* C₄NbW₂Zr [P2/m]: HSE06 cell volume V 87.54 Å³, number of formula units Z 1
* LaTe₂Tl [R3̄m]: optB88-vdW cell volume V (hexagonal axes, Z = 3) 463.9 Å³
* ordered TiP₀.₅Sb₀.₅ [P6₃/mmc]: PET-OMat-S (machine-learned potential) cell volume V 144.9 Å³, number of atoms in the cell 8, volume per atom 18.11 Å³
* C₃Si₄Sn₅ [Cm]: PBE cell volume V 483.2 Å³, number of atoms in the cell 24
* Cr₂MnO₄ [F4̄3m]: PBEsol cell volume V (Z = 8) 584.4 Å³
* rock-salt AsSc: PBE cell volume V 165.4 Å³, number of formula units Z 4
* Zr4TiPb3 [Cmcm]: PBE cell volume V 745.3 Å³, number of formula units Z 4
* α-NaAlO2 [R-3m]: CHGNet 0.3.0 (machine-learned potential) cell volume V (hexagonal axes, Z = 3) 117.1 Å³
* BiSb3Te6 [P21/m]: PBEsol cell volume V 664.1 Å³, number of formula units Z 2, volume per atom 33.20 Å³
* BCo₂SiZr [I4mm]: r²SCAN+rVV10 cell volume V (10 atoms) 116.3 Å³
* RuFe3Sn4 [R3]: LDA cell volume V (hexagonal axes, 24 atoms) 372.6 Å³, volume per atom 15.53 Å³
* AgCu₃Ru₂S₆ [C2/m]: rev-vdW-DF2 cell volume V 465.5 Å³, number of atoms in the cell 24, volume per atom 19.40 Å³